Calculated properties

According to hybrid DFT (HSE06), LaMnC2 (P41) (remark: another spin order may be lower) has a magnetic moment per formula unit of 2.67 μB.
At the DFT (PBE) level, La2MgAl3 (R-3m, no. 166) shows a magnetic moment per formula unit of 0.00 μB.